Computed values

Task: estimate the r2SCAN result for NiPt4Al (Cmmm).
Answer: E_hull 0.0 meV atom⁻¹, atomization energy per atom 5.70 eV atom⁻¹, Fermi-level density of states 0.51 per eV per atom, γ_band 7.14 mJ/(mol K²), density ρ 16.94 g/cm3 and ΔH_f (incl. SOC) -0.512 eV atom⁻¹

Task: estimate the r2SCAN result for SnPtNi4 (P6/mmm).
Answer: E_hull 131 meV atom⁻¹, atomization energy per atom 4.66 eV atom⁻¹, Fermi-level density of states 1.14 per eV per atom, γ_band 16.14 mJ/(mol K²), density ρ 11.77 g/cm3 and ΔH_f (incl. SOC) -0.065 eV atom⁻¹

Task: estimate the r2SCAN result for Cu2LaRbAs2 (P-3m1).
Answer: E_hull 0.0 meV atom⁻¹, atomization energy per atom 3.84 eV atom⁻¹, Fermi-level density of states 0.10 per eV per atom, γ_band 1.50 mJ/(mol K²) and density ρ 5.74 g/cm3

Q: What does r2SCAN give for Rh3Ge2 (P-3m1)?
A: The E_hull is 0.0 meV atom⁻¹, the atomization energy per atom is 5.33 eV atom⁻¹, the Fermi-level density of states is 0.27 per eV per atom, the γ_band is 3.20 mJ/(mol K²) and the density ρ is 10.06 g/cm3.

Q: What does r2SCAN give for AlIrY (Pbcm)?
A: The E_hull is 25 meV atom⁻¹, the atomization energy per atom is 5.93 eV atom⁻¹, the Fermi-level density of states is 0.57 per eV per atom, the γ_band is 4.02 mJ/(mol K²), the density ρ is 8.71 g/cm3 and the ΔH_f (incl. SOC) is -0.975 eV atom⁻¹.

Task: estimate the r2SCAN result for Au3Ba2Si (Pmm2).
Answer: E_hull 46 meV atom⁻¹, atomization energy per atom 3.89 eV atom⁻¹, Fermi-level density of states 0.51 per eV per atom, γ_band 7.26 mJ/(mol K²), density ρ 8.87 g/cm3 and ΔH_f (incl. SOC) -0.722 eV atom⁻¹

Q: What does r2SCAN give for Zn6Au6Ag (P6/mmm)?
A: The E_hull is 62 meV atom⁻¹, the atomization energy per atom is 2.63 eV atom⁻¹, the Fermi-level density of states is 0.27 per eV per atom, the γ_band is 8.3 mJ/(mol K²), the density ρ is 13.25 g/cm3 and the ΔH_f (incl. SOC) is -0.155 eV atom⁻¹.

Task: estimate the r2SCAN result for ReLuSr2O6 (P-1).
Answer: E_hull 6 meV atom⁻¹, atomization energy per atom 6.16 eV atom⁻¹, Fermi-level density of states 0.23 per eV per atom, γ_band 5.5 mJ/(mol K²), density ρ 7.78 g/cm3 and ΔH_f (incl. SOC) -2.909 eV atom⁻¹

Q: What does r2SCAN give for Ca2Au6Si (Fm-3m)?
A: The E_hull is 57 meV atom⁻¹, the atomization energy per atom is 3.81 eV atom⁻¹, the Fermi-level density of states is 0.32 per eV per atom, the γ_band is 6.75 mJ/(mol K²), the density ρ is 11.69 g/cm3 and the ΔH_f (incl. SOC) is -0.540 eV atom⁻¹.

Q: What does r2SCAN give for InMgBa3 (Cmcm)?
A: The E_hull is 38 meV atom⁻¹, the atomization energy per atom is 2.31 eV atom⁻¹, the Fermi-level density of states is 0.63 per eV per atom, the γ_band is 7.50 mJ/(mol K²) and the density ρ is 4.07 g/cm3.

Q: What does r2SCAN+rVV10 give for Au2Ag3Br8 (P-1)?
A: The E_hull is 37 meV atom⁻¹, the atomization energy per atom is 2.51 eV atom⁻¹, the Fermi-level density of states is 0.28 per eV per atom, the γ_band is 8.6 mJ/(mol K²), the density ρ is 6.49 g/cm3 and the ΔH_f (incl. SOC) is -0.273 eV atom⁻¹.

Task: estimate the r2SCAN result for Ru2Ta4N (Fd-3m).
Answer: E_hull 40 meV atom⁻¹, atomization energy per atom 7.68 eV atom⁻¹, Fermi-level density of states 0.28 per eV per atom, γ_band 4.55 mJ/(mol K²), density ρ 15 g/cm3 and ΔH_f (incl. SOC) -0.660 eV atom⁻¹

Task: estimate the r2SCAN result for Au2Mg5 (C2/c).
Answer: E_hull 24 meV atom⁻¹, atomization energy per atom 2.64 eV atom⁻¹, Fermi-level density of states 0.31 per eV per atom, γ_band 5.04 mJ/(mol K²), density ρ 6.04 g/cm3 and ΔH_f (incl. SOC) -0.461 eV atom⁻¹

Task: estimate the r2SCAN result for In2PtLa (Cmcm).
Answer: E_hull 33 meV atom⁻¹, atomization energy per atom 4.47 eV atom⁻¹, Fermi-level density of states 0.55 per eV per atom, γ_band 5.16 mJ/(mol K²), density ρ 9.38 g/cm3 and ΔH_f (incl. SOC) -0.860 eV atom⁻¹

Task: estimate the r2SCAN result for LaNiRhSbP (P4/nmm).
Answer: E_hull 23 meV atom⁻¹, atomization energy per atom 5.02 eV atom⁻¹, Fermi-level density of states 0.40 per eV per atom, γ_band 4.65 mJ/(mol K²), density ρ 8.00 g/cm3 and ΔH_f (incl. SOC) -1.023 eV atom⁻¹

Q: What does r2SCAN give for Pd6GaAl5 (Immm)?
A: The E_hull is 45 meV atom⁻¹, the atomization energy per atom is 4.62 eV atom⁻¹, the Fermi-level density of states is 0.30 per eV per atom, the γ_band is 8.5 mJ/(mol K²) and the density ρ is 8.19 g/cm3.

Task: estimate the r2SCAN result for GaIn2Ag (Amm2).
Answer: E_hull 75 meV atom⁻¹, atomization energy per atom 2.60 eV atom⁻¹, Fermi-level density of states 0.37 per eV per atom, γ_band 3.48 mJ/(mol K²) and density ρ 7.69 g/cm3

Task: estimate the r2SCAN result for Au4Ag4Ge (I4/mmm).
Answer: E_hull 87 meV atom⁻¹, atomization energy per atom 3.21 eV atom⁻¹, Fermi-level density of states 0.26 per eV per atom, γ_band 5.58 mJ/(mol K²), density ρ 13.68 g/cm3 and ΔH_f (incl. SOC) 0.020 eV atom⁻¹

Task: estimate the r2SCAN+U result for Cu2NiF5 (Cmcm).
Answer: E_hull 122 meV atom⁻¹, Fermi-level density of states 0.33 per eV per atom, γ_band 6.32 mJ/(mol K²) and density ρ 4.55 g/cm3

Q: What does r2SCAN give for Ni2PtSi (Fmmm)?
A: The E_hull is 51 meV atom⁻¹, the atomization energy per atom is 5.37 eV atom⁻¹, the Fermi-level density of states is 0.30 per eV per atom, the γ_band is 2.80 mJ/(mol K²), the density ρ is 11.88 g/cm3 and the ΔH_f (incl. SOC) is -0.452 eV atom⁻¹.

Task: estimate the r2SCAN result for Co2PdPt (Cmmm).
Answer: E_hull 53 meV atom⁻¹, atomization energy per atom 4.85 eV atom⁻¹, Fermi-level density of states 0.73 per eV per atom, γ_band 6.92 mJ/(mol K²), density ρ 13.15 g/cm3 and ΔH_f (incl. SOC) -0.042 eV atom⁻¹

Q: What does r2SCAN give for MoTa2 (I4/mmm)?
A: The E_hull is 0.0 meV atom⁻¹, the atomization energy per atom is 7.34 eV atom⁻¹, the Fermi-level density of states is 0.92 per eV per atom, the γ_band is 6.48 mJ/(mol K²), the density ρ is 14.81 g/cm3 and the ΔH_f (incl. SOC) is -0.165 eV atom⁻¹.

Q: What does r2SCAN+rVV10 give for SnBa2SbS5 (Cmc21)?
A: The E_hull is 58 meV atom⁻¹, the atomization energy per atom is 4.24 eV atom⁻¹, the Fermi-level density of states is 0.20 per eV per atom, the γ_band is 4.23 mJ/(mol K²), the density ρ is 4.58 g/cm3 and the ΔH_f (incl. SOC) is -1.340 eV atom⁻¹.

Q: What does r2SCAN give for InHfRu2 (P4/mmm)?
A: The E_hull is 37 meV atom⁻¹, the atomization energy per atom is 5.83 eV atom⁻¹, the Fermi-level density of states is 0.57 per eV per atom, the γ_band is 5.40 mJ/(mol K²), the density ρ is 12.37 g/cm3 and the ΔH_f (incl. SOC) is -0.500 eV atom⁻¹.